Simulation summary

r2SCAN+rVV10 predicts that Ca₂AsI(0001) [R3̄m]/BeS(110) [F4̄3m] has a work of separation per unit area of 0.0878 J m-2, a shortest nearest-neighbour distance across the interface of 2.55 Å and an interface dipole barrier of -0.795 eV.